Calculated properties

We ran r2SCAN+rVV10 on CoZnGa₂ intermetallic (No. 136) and found that its volume of the conventional unit cell (16 atoms) is 238.1 Å³.
We ran MACE-MPA-0 (machine-learned potential) on GeSi₂O₆ (No. 5) and found that its unit-cell volume (18 atoms) is 244.8 Å³.